Simulation summary

zinc-blende AlAs was studied in GW (G₀W₀@PBE), where its calculated electronic band gap equals 2.0 eV. As measured, it has a band gap of 2.17 eV (298 K).

Within r2SCAN, monoclinic Sr3Pd2Ge4 (space group C2/m) is found to have an interband ε_2 averaged over 800–2500 nm of 15.

monoclinic CaLaNiFeO6 (space group Pc) was studied in r²SCAN+U, where its principal EFG component V_zz at the Fe site equals -0.26 ×10²¹ V/m² and its Fe-site field-gradient asymmetry parameter equals 0.56.

Within optB88-vdW, orthorhombic La2Zn2GeSn (space group Amm2) is found to have a calculated electronic band gap of 0.0 eV.

cubic V3Cu2N (space group P4_132) was studied in r2SCAN, where its unscreened free-carrier plasma energy ħω_p equals 2.29 eV, its energy of the lowest-lying plasmon equals 14.21 eV, its plasmonic figure of merit −ε′/ε″ at 633 nm equals 0.04, its solar absorptance α_s (opaque) equals 40 %, its visible light transmittance of a 10 nm film equals 18 % and its interband ε_2 averaged over 800–2500 nm equals 44.

orthorhombic TaCoRhPd (space group Pmmm) was studied in r2SCAN, where its 5d-projected local density of states at the Fermi level per eV per tantalum atom equals 0.34, its 3d-projected local density of states at the Fermi level per eV per cobalt atom equals 0.53, its 4d-projected local density of states at the Fermi level per eV per rhodium atom equals 0.24 and its 4d-projected local density of states at the Fermi level per eV per palladium atom equals 0.19.

1T-TaSe2 (-1.6% [11-20] uniaxial strain) was studied in HSE06+D3(BJ), where its lowest zone-center optical phonon frequency (negative if imaginary) equals 166.2 1/cm.

beta-GaS was studied in r²SCAN+rVV10, where its interlayer sliding barrier equals 1.35 meV Å⁻² and its barrier height for layer gliding (at the higher-barrier gap where there are two) equals 1.35 meV Å⁻².